When TlPSe2S [No. 65] is calculated with r2SCAN+rVV10, the lowest optical vibration is 29 cm⁻¹, the highest vibration at Γ, with the longitudinal shift is 540 cm⁻¹ and the frequency of Tl in step with its own copies is 48 cm⁻¹.
We ran r2SCAN+rVV10 on Ra2LaI2Br5 [P21/m] and found that its lowest optical vibration is 25 cm⁻¹ and its top vibration frequency is 157 cm⁻¹.
We ran r2SCAN+rVV10 on barium thorate [No. 74] and found that its lowest optical vibration is 60 cm⁻¹, its highest vibration at Γ, with the longitudinal shift is 699 cm⁻¹ and its total width of the hyperbolic ranges is 253 cm⁻¹.
When BeThN2 [No. 36] is calculated with r2SCAN+rVV10, the lowest optical vibration is 75 cm⁻¹, the highest vibration at Γ, with the longitudinal shift is 976 cm⁻¹ and the total width of the hyperbolic ranges is 436 cm⁻¹.
We ran r2SCAN+rVV10 on BiBr3 [C2/m] and found that its lowest optical vibration is 36 cm⁻¹ and its top vibration frequency is 186 cm⁻¹.
When ordered K0.5Na0.5Cl [No. 123] is calculated with r2SCAN+rVV10, the lowest optical vibration is 63 cm⁻¹, the highest vibration at Γ, with the longitudinal shift is 255 cm⁻¹ and the frequency of Na in step with its own copies is 109 cm⁻¹.
When Cs2K8U5O20 [No. 87] is calculated with r2SCAN+rVV10, the lowest optical vibration is -20 cm⁻¹ and the highest vibration at Γ, with the longitudinal shift is 803 cm⁻¹.
We ran r2SCAN+rVV10 on tungsten oxytetrabromide [No. 79] and found that its lowest optical vibration is 63 cm⁻¹ and its highest vibration at Γ, with the longitudinal shift is 841 cm⁻¹.